Simulation summary

L21 GaNi$_{2}$Ti / PBEsol / minimum optical phonon frequency ω$_{min}$ at the Γ point (imaginary modes negative): 123.1 cm-1 / average linear thermal expansion coefficient at room temperature: 12.02 ×10⁻⁶ K⁻¹ / Grüneisen constant γ at room temperature: 2.072 / C$_{p}$ at room temperature: 97.68 J/(mol K) / entropy S at T = 298.15 K: 129.36 J/(mol K)